Formula, Symmetry, System, Functional, Result
LaCr2Si2C, P4/mmm, "(101) slab, CrC-terminated, with Si beneath and, on the other side, Si-terminated, with LaCr beneath", r2SCAN meta-GGA, mean surface energy 1.54 J/m²; mean tensile surface stress averaged over directions 0.2 N/m
ZnInGaTe3S, P1, "(001) surface, ending in half a plane of Ga over 2 Te and, on the other side, ending in half a plane of Ga over Te", r2SCAN+rVV10, mean surface energy 0.63 J/m²; mean tensile surface stress averaged over directions 0.6 N/m
Zn2MnTe3, Cc, "(010) surface, ending in Zn2Te2 over ZnMnTe2 and, on the other side, ending in ZnMnTe2 over ZnMnTe2", r2SCAN+rVV10, mean surface energy 0.46 J/m²; mean tensile surface stress averaged over directions 0.3 N/m
Ca2Sn3O8, C2/m, "(001) slab, O-terminated, with O and 2 Sn beneath and, on the other side, Ca-terminated, with 2 O beneath", r2SCAN meta-GGA, mean surface energy 1.25 J/m²; filled surface states above valence top 0.70 eV; empty surface states below conduction bottom 0.30 eV; mean tensile surface stress averaged over directions 0.8 N/m
theta-Ni2Si, P63/mmc, "(0001) surface, ending in NiSi over Ni and, on the other side, ending in Ni over NiSi", r2SCAN meta-GGA, mean surface energy 1.93 J/m²; mean tensile surface stress averaged over directions 1.5 N/m
hexagonal Fe7C3, -, "(10-11) slab, terminated by 3 Fe, with Fe2C2 beneath and, on the other side, C-terminated, with Fe beneath", r2SCAN meta-GGA, mean surface energy 2.15 J/m²; mean tensile surface stress averaged over directions 1.5 N/m
NdOs4P12, Im-3, "(211) surface, ending in P over NdOs2 and, on the other side, ending in P over P, P, P and Os2P2", r2SCAN meta-GGA, mean surface energy 1.86 J/m²; mean tensile surface stress averaged over directions -0.2 N/m
SrAu4Al8Si, P4mm, "(100) surface, ending in Au2Al4Si over SrAu2Al4 and, on the other side, ending in SrAu2Al4 over Au2Al4Si", r2SCAN meta-GGA, mean surface energy 1.22 J/m²; mean tensile surface stress averaged over directions 1.1 N/m
SrZnBi2, I4/mmm, "(103) slab, Bi-terminated, with Sr beneath and, on the other side, Sr-terminated, with Zn beneath", r2SCAN+rVV10, mean surface energy 0.59 J/m²; mean tensile surface stress averaged over directions 0.4 N/m
A15 V3Ge, Pm-3n, "(100) surface, ending in V2Ge over V and, on the other side, ending in V over V2Ge", r2SCAN meta-GGA, mean surface energy 2.28 J/m²; mean tensile surface stress averaged over directions 2.5 N/m
Cu2CdGeSe3S, Cm, "(001) slab, terminated by half a layer of Cu, with 2 Se beneath and, on the other side, terminated by half a layer of Cu, with SeS beneath", r2SCAN meta-GGA, mean surface energy 0.32 J/m²; mean tensile surface stress averaged over directions 0.1 N/m
η-W3Fe3N, -, "(100) slab, terminated by N (out of Fe2N2), with 2 Fe beneath and, on the other side, terminated by Fe2N (out of Fe2N2), with 2 Fe beneath", r2SCAN meta-GGA, mean surface energy 2.92 J/m²; mean tensile surface stress averaged over directions 2.5 N/m
Rh3PtGe4, Pm, "(10-1) slab, Ge-terminated, with Ge and 2 Rh beneath and, on the other side, Ge-terminated, with Ge and RhPt beneath", r2SCAN meta-GGA, mean surface energy 1.59 J/m²; mean tensile surface stress averaged over directions 2.5 N/m
Ca6Ni5O15, P2_1, "(010) slab, Ca-terminated, with O beneath and, on the other side, Ca2O-terminated, with CaO beneath", r2SCAN+U, mean surface energy 0.92 J/m²; filled surface states above valence top 0.28 eV; mean tensile surface stress averaged over directions 0.6 N/m
Sc2Mg2Ag2AuZn, P-4m2, "(101) slab, terminated by half a layer of Ag, with 2 Sc beneath and, on the other side, terminated by half a layer of Ag, with 2 Mg beneath", r2SCAN meta-GGA, mean surface energy 1.27 J/m²; mean tensile surface stress averaged over directions 1.1 N/m
Sr2RhPdGa4, Amm2, "(100) slab, Ga-terminated, with SrRh beneath and, on the other side, Ga-terminated, with SrPd beneath", r2SCAN meta-GGA, mean surface energy 0.93 J/m²; mean tensile surface stress averaged over directions 0.1 N/m
Y8Si3AsTe4, R-3m, "(10-11) surface, ending in 2 Y over Si2Te2 and, on the other side, ending in 2 Y over SiAsTe2", r2SCAN+rVV10, mean surface energy 1.49 J/m²; mean tensile surface stress averaged over directions -0.3 N/m
AlTiV2O6, R3, "(10-14) slab, O-terminated, with 2 O beneath", r2SCAN+U, mean surface energy 1.61 J/m²; filled surface states above valence top 0.26 eV; mean tensile surface stress averaged over directions 1.9 N/m
chalcopyrite cadmium silicon diarsenide, I-42d, "(101) slab, terminated by half a layer of As, with Cd beneath", r2SCAN meta-GGA, mean surface energy 0.74 J/m²; empty surface states below conduction bottom 0.31 eV; mean tensile surface stress averaged over directions 2.0 N/m
SrPd2GaAl, P4/nmm, "(001) slab, Pd-terminated, with 2 Ga beneath and, on the other side, Sr-terminated, with Al beneath", r2SCAN meta-GGA, mean surface energy 1.14 J/m²; mean tensile surface stress averaged over directions -0.2 N/m
Ca3Ni4Si4, I-43m, "(110) slab, CaNi2Si2-terminated, with Ni beneath and, on the other side, Ni-terminated, with Si beneath", r2SCAN meta-GGA, mean surface energy 1.30 J/m²; mean tensile surface stress averaged over directions 0.8 N/m
Cu2InGaTe2Se2, C2, "(11-1) slab, Se-terminated, with In beneath and, on the other side, Cu-terminated, with Te beneath", r2SCAN+rVV10, mean surface energy 0.52 J/m²; mean tensile surface stress averaged over directions 0.2 N/m
HgCdTe2, R3m, "(01-18) slab, HgCdTe2-terminated, with HgCdTe2 beneath", r2SCAN+rVV10, mean surface energy 0.31 J/m²; mean tensile surface stress averaged over directions 0.4 N/m
Mo3Se4S2, P3m1, "(0001) slab, S-terminated, with Mo, S and Se beneath and, on the other side, Se-terminated, with Mo, Se, Se, Mo, Se and S beneath", r2SCAN+rVV10, mean surface energy 0.13 J/m²; cleavage energy 15.9 meV/Å²; mean tensile surface stress averaged over directions 0.0 N/m
TiSn9O20, C2/m, "(11-1) surface, ending in 5 O over 5 Sn and, on the other side, ending in 5 O over TiSn4", r2SCAN meta-GGA, mean surface energy 1.39 J/m²; mean tensile surface stress averaged over directions 1.7 N/m
Mg4RhIrGe2, P-6m2, "(0001) slab, Mg-terminated, with RhGe beneath and, on the other side, Mg-terminated, with IrGe beneath", r2SCAN meta-GGA, mean surface energy 0.89 J/m²; mean tensile surface stress averaged over directions 0.9 N/m
ZnFeSnO4, Imma, "(011) slab, Sn-terminated, with Zn beneath and, on the other side, Zn-terminated, with 3 O beneath", r2SCAN meta-GGA, mean surface energy 0.54 J/m²; mean tensile surface stress averaged over directions -0.5 N/m
Ag3CuIn4Te8, P-4, "(101) slab, AgCu-terminated, with 2 Te and Ag beneath and, on the other side, terminated by 2 Te, with 2 In beneath", r2SCAN+rVV10, mean surface energy 0.43 J/m²; mean tensile surface stress averaged over directions 0.2 N/m
Ba3Rh2RuO9, R3m, "(10-11) slab, Ba-terminated, with O, 2 O and Rh beneath and, on the other side, BaO-terminated, with Ba, O, 2 O and Ru beneath", r2SCAN meta-GGA, mean surface energy 0.83 J/m²; mean tensile surface stress averaged over directions 0.4 N/m
LaIrAs, I4_1md, "(112) slab, Ir-terminated, with La beneath and, on the other side, As-terminated, with La beneath", r2SCAN meta-GGA, mean surface energy 0.98 J/m²; mean tensile surface stress averaged over directions 0.9 N/m
LaRh2ZnSi, P4/nmm, "(101) slab, RhZn-terminated, with Si beneath and, on the other side, terminated by 2 La, with RhZn beneath", r2SCAN meta-GGA, mean surface energy 1.56 J/m²; mean tensile surface stress averaged over directions 1.0 N/m
Ba2ZrTaO6, Fm-3m, "(100) slab, Ba2O2-terminated, with ZrTaO4 beneath and, on the other side, ZrTaO4-terminated, with Ba2O2 beneath", r2SCAN meta-GGA, mean surface energy 1.23 J/m²; mean tensile surface stress averaged over directions 2.3 N/m